r²SCAN gives AgCd2ZnF8 (P-1) a unit cell volume (Z = 1) of 168.7 Å³.
GFN1-xTB (tight binding) gives W4S7Te (P3m1) a cell volume (12 atoms) of 207.1 Å³.
r²SCAN predicts that CsNaHg2F8 (P-1) has a cell volume V of 211.9 Å³, a number of formula units Z of 1 and a volume per atom of 17.66 Å³.
PBEsol gives ZnInGa (P4/nmm) a unit-cell volume (6 atoms) of 115.2 Å³.
LDA predicts that boron nitride (P-6m2) has a volume of the unit cell (4 atoms) of 33.77 Å³.
B3LYP predicts that chalcopyrite CuAlS2 (I-42d) has a unit cell volume (Z = 4) of 310.9 Å³.
PBEsol predicts that cubic boron monoarsenide has a unit cell volume (Z = 4) of 108.3 Å³.
PET-OMat-S (machine-learned potential) predicts that BaTaTe3 (P63/mmc) has a unit cell volume (Z = 2) of 334.6 Å³ and a volume per atom of 33.46 Å³.
PBEsol predicts that InRhPdZn (F-43m) has a unit-cell volume of 241.1 Å³, a number of atoms in the cell of 16 and a volume per atom of 15.07 Å³.
PBEsol predicts that CuAu-type AIS has a volume of the unit cell (Z = 1) of 95.21 Å³ and a volume per atom of 23.80 Å³.
r²SCAN predicts that WRh6Pt2 (C2/m) has a volume of the unit cell of 256.1 Å³ and a number of formula units Z of 2.
PBE gives ellisite (Tl3AsS3) (R3m) a unit cell volume (hexagonal axes) of 612.2 Å³ and a number of atoms in the cell of 21.
PBE gives Mn6Pt5Co (Pmmm) a conventional cell volume (12 atoms) of 174.8 Å³ and a volume per atom of 14.57 Å³.
HSEsol gives PdZn15Sn16Sb32 (P-4) a cell volume (Z = 1) of 1968 Å³ and a volume per atom of 30.75 Å³.
r²SCAN predicts that YAuAl (Pnma) has a volume of the unit cell of 248.9 Å³, a number of atoms in the cell of 12 and a volume per atom of 20.74 Å³.
r²SCAN+D3(BJ) gives GeH3BrClF (Pnma) a volume of the unit cell of 552.0 Å³ and a number of formula units Z of 4.
r²SCAN+D3(BJ) gives GaCl (C2/m) a unit cell volume of 215.9 Å³ and a number of atoms in the cell of 8.
CHGNet 0.3.0 (machine-learned potential) predicts that wolfram (Fm-3m) has a unit cell volume of 66.07 Å³ and a number of atoms in the cell of 4.
PBE predicts that diamond-cubic germanium (Fd-3m) has a volume of the conventional unit cell (8 atoms) of 191.1 Å³.
WC predicts that HfRu2P2 (I4/mmm) has a volume of the conventional unit cell of 145.0 Å³, a number of formula units Z of 2 and a volume per atom of 14.50 Å³.
r²SCAN gives Sc3SnB (Pm-3m) a cell volume (5 atoms) of 100.4 Å³.
HSE06 gives InSiO3 (P-31m) a volume of the conventional unit cell (Z = 2) of 134.8 Å³ and a volume per atom of 13.48 Å³.
r²SCAN predicts that pyrochlore dysprosium digermanate has a unit cell volume of 973.3 Å³, a number of atoms in the cell of 88 and a volume per atom of 11.06 Å³.
r²SCAN gives VMnSi2 (F-43m) (remark: doubtful) a unit cell volume (16 atoms) of 200.2 Å³.